Calculated properties

compound & symmetry & case & functional & result \\
\hline
Cu$_{2}$BaGeSe$_{4}$ & I222 & +0.75% biaxial strain in the (001) plane & PBEsol & wavenumber of the lowest-lying optical phonon at the Brillouin zone centre (negative if imaginary) -37.61 cm⁻¹ \\
PdNiRh$_{4}$La$_{2}$B$_{2}$ & I4/mmm & +3% uniaxial strain along [001] & MACE-MPA-0 (machine-learned potential) & wavenumber of the lowest-lying optical phonon at the Brillouin zone centre (negative if imaginary) -48.91 cm⁻¹ \\
Si$_{4}$GeSn$_{3}$ & Cm & -3% uniaxial strain along [100] & PBEsol & wavenumber of the lowest-lying optical phonon at the Brillouin zone centre (negative if imaginary) 47.52 cm⁻¹ \\
ZnIr$_{2}$V & P4/mmm & +1% biaxial strain in the (001) plane & PET-OMat-S (machine-learned potential) & wavenumber of the lowest-lying optical phonon at the Brillouin zone centre (negative if imaginary) 79.80 cm⁻¹ \\
Ga5AlP4As2 & Pmm2 & - & r2SCAN & wavenumber of the lowest-lying optical phonon at the Brillouin zone centre (negative if imaginary) 66.40 cm⁻¹; isotropic average of the lattice thermal conductivity tensor at 300 K 32.74 W m⁻¹ K⁻¹; directionally averaged lattice thermal conductivity at 300 K without isotope scattering 33.34 W m⁻¹ K⁻¹ \\
BaRhAs2 & R-3m & - & PBEsol & wavenumber of the lowest-lying optical phonon at the Brillouin zone centre (negative if imaginary) 99.28 cm⁻¹; e-ph resistivity at 300 K (I ∥ ab) 25.10 μΩ cm; phonon resistivity ρ$_{ph}$ parallel to c at T = 300 K 59.33 μΩ cm; electron-phonon coupling constant λ 0.477; electronic mean free path at T = 300 K 6.134 nm \\
CdSbSe3 & R-3 & - & r2SCAN+D3(BJ) & wavenumber of the lowest-lying optical phonon at the Brillouin zone centre (negative if imaginary) 27.81 cm⁻¹ \\
Sn$_{2}$ZrHfS$_{8}$ & C2/m & - & PBEsol & wavenumber of the lowest-lying optical phonon at the Brillouin zone centre (negative if imaginary) 15.04 cm⁻¹; isotropic average of the lattice thermal conductivity tensor at 300 K 1.380 W m⁻¹ K⁻¹; directionally averaged lattice thermal conductivity at 300 K without isotope scattering 1.385 W m⁻¹ K⁻¹ \\